Formula, Symmetry, Case, Method, Remark, Formation energy ΔE_f with the Fermi level at the center of the bandgap [eV]
AlSiP, P3m1, "N on P's site, site 1b at 1/3 2/3 0.09, in the growth that favours it most", r2SCAN with HSE06 band edges, -, 1.78
CsCdAsSe3, P21/c, "Cs vacancy, in the growth that favours it most", r2SCAN+rVV10 with HSE06 band edges, further charges may be stable, 0.51
Sr6Y2Al4O15, "C2, No. 5", "Zr-for-Y substitution, in the growth limit that most favours this defect", r2SCAN with HSE06 band edges, further charges may be stable, -0.95
ordered BaSe0.25S0.75, "Cmmm, No. 65", "S on the Se site, in the growth limit that most favours this defect", r2SCAN+rVV10 with HSE06 band edges, "Its formation energy is below zero at every Fermi level, so either the crystal takes up this defect in bulk, or a competing phase that would limit it isn't listed", -0.22
NaZnP, "P4/nmm, No. 129", "Fe-for-Zn substitution, in the growth limit that most favours this defect", r2SCAN with HSE06 band edges, -, 0.64
ZnAl2O4 spinel, "Fd-3m, No. 227", "O self-interstitial, in the growth limit that most favours this defect", r2SCAN with HSE06 band edges, -, 3.92
SrSc2(SeO3)4, P-1, "N on O's site, site 2i at 0.28 0.02 0.68, in the growth that favours it most", r2SCAN with HSE06 band edges, -, 3.49
luzonite-type Ga0.75Al0.25As, -, "As self-interstitial, in the growth limit that most favours this defect", r2SCAN with HSE06 band edges, -, 3.70
Ca2ZnN2, "I4/mmm, No. 139", "N vacancy defect, in the growth limit that most favours this defect", r2SCAN with HSE06 band edges, further charges may be stable, -0.03
ZnInGeAs3, "Cm, No. 8", "Zn vacancy defect, in the growth limit that most favours this defect", r2SCAN+rVV10 with HSE06 band edges, further charges may be stable, 1.68
ordered ZnSe0.25S0.75, "P-43m, No. 215", "N-for-S substitution, in the growth limit that most favours this defect", r2SCAN with HSE06 band edges, -, 1.56
Sr3BN3, "P4/mmm, No. 123", "N on the B site, in the growth limit that most favours this defect", r2SCAN with HSE06 band edges, -, 1.73